r2SCAN gives BaAl4O7 (space group Pmn2_1, No. 31) a m_e* of 0.42 m_e. r2SCAN+rVV10 gives C11H16NO5P (space group P21) a m_e* of 5.30 m_e.